Simulation summary

orthorhombic MoI2Cl (Cmcm) was studied in r2SCAN+U, where its volume of the unit cell equals 597.4 Å³ and its number of formula units Z equals 4.
rock-salt InN (Fm-3m) was studied in DFT (LDA), where its volume of the unit cell (Z = 4) equals 97.38 Å³.
LiAgBr2 (P-4m2) was studied in r2SCAN+rVV10, where its volume of the unit cell equals 107.6 Å³ and its number of formula units Z equals 1.
monoclinic NbPtPd4 (P2/m) was studied in r2SCAN-L, where its volume of the unit cell equals 93.56 Å³ and its number of atoms in the cell equals 6.
Within DFT (r2SCAN), Hf7Mn2 (C2/m) is found to have a volume of the unit cell of 346.8 Å³ and a number of atoms in the cell of 18.
Within DFT-PBEsol, rhombohedral ordered Ga0.125Al0.875P (R3m) is found to have a volume of the unit cell (hexagonal axes) of 980.5 Å³ and a number of atoms in the cell of 48.
Within hybrid DFT (HSE06), monoclinic ScV2O6 (Cm) is found to have a volume of the unit cell (Z = 2) of 245.2 Å³.
cubic InTe (Fm-3m) was studied in DFT (r2SCAN), where its volume of the unit cell (8 atoms) equals 241.7 Å³.